DFT results

formula  space group  theory  result
Gd3SiO5N  Cmc21  r2SCAN  volume of the conventional unit cell 545.2 Å³; number of formula units Z 4
Sn3CO8  #65  PBEsol  volume of the conventional unit cell (Z = 2) 254.8 Å³
CePt2B  #180  PBE  volume of the conventional unit cell 207.5 Å³; number of formula units Z 3
LaNi2Rh  #166  r2SCAN  volume of the conventional unit cell (hexagonal axes) 218.5 Å³; number of atoms in the cell 12
CdHOBr  #186  vdW-DF2  volume of the conventional unit cell (Z = 2) 145.5 Å³
Ti3Se  Pm-3n  r2SCAN  volume of the conventional unit cell 125.6 Å³; number of atoms in the cell 8
SrAu2(SO4)4  #15  r2SCAN  volume of the conventional unit cell (Z = 4) 1475 Å³
TiMoPtAl3  #38  r2SCAN  volume of the conventional unit cell 180.4 Å³; number of atoms in the cell 12
Pt4NiAu  #123  PET-OMat-S (machine-learned potential)  volume of the conventional unit cell 91.12 Å³; number of formula units Z 1; volume per atom 15.19 Å³
NiPtPb2  P-3m1  r2SCAN  volume of the conventional unit cell (4 atoms) 81.88 Å³
UBN  #63  r2SCAN  volume of the conventional unit cell (Z = 4) 142.9 Å³
Ga4AsP3  #121  r2SCAN  volume of the conventional unit cell 333.4 Å³; number of formula units Z 2
BaTaN2  R-3m  HSE06  volume of the conventional unit cell (hexagonal axes, Z = 3) 171.0 Å³
AlVO4  #227  MACE-MPA-0 (machine-learned potential)  volume of the conventional unit cell (48 atoms) 547.0 Å³
PbSnTe2  #166  r2SCAN  volume of the conventional unit cell (hexagonal axes, 12 atoms) 403.6 Å³
CdSn2Se3  #71  r2SCAN  volume of the conventional unit cell (12 atoms) 311.7 Å³; volume per atom 25.98 Å³